Computed values

Crystal  Symmetry  Theory  Result
Al<sub>9</sub>TiTa<sub>2</sub>  Fmmm  MACE-MPA-0 (machine-learned potential)  volume of the unit cell (Z = 4) 737.3 Å³
Hg<sub>2</sub>Ge<sub>2</sub>Sb<sub>3</sub>As  C2  DFT-PBEsol  cell volume 471.6 Å³; number of atoms in the cell 16
SiS<sub>2</sub>  Pa-3  r²SCAN+D4  cell volume 185.5 Å³; number of atoms in the cell 12
CdS  P63mc  PET-OMat-S (machine-learned potential)  unit cell volume 418.5 Å³; number of atoms in the cell 16; volume per atom 26.15 Å³
ZnCaSi<sub>2</sub>N<sub>4</sub>  I-4  N12  unit cell volume (16 atoms) 175.5 Å³
Ge<sub>5</sub>Si<sub>11</sub>  P1  r²SCANh  unit cell volume 665.0 Å³; number of formula units Z 2; volume per atom 20.78 Å³
In2AlP3  P3m1  GFN1-xTB (tight binding)  unit cell volume (6 atoms) 147.7 Å³; volume per atom 24.61 Å³
Nb12IrAl3  Pmmm  DFT-r2SCAN  unit cell volume 276.8 Å³; number of atoms in the cell 16
Ti<sub>3</sub>O  R-3c  DFT (LDA)  unit cell volume (hexagonal axes, 24 atoms) 309.6 Å³
In8W7Se14S8  P-6  DFT-r2SCAN  conventional cell volume 970.9 Å³; number of formula units Z 1
V3Mo  Cmcm  SevenNet-l3i5 (machine-learned potential)  unit cell volume (Z = 4) 223.0 Å³
AlGaSb<sub>2</sub>  R3m  PET-OMAD-S (machine-learned potential)  cell volume V (hexagonal axes) 345.9 Å³; number of formula units Z 3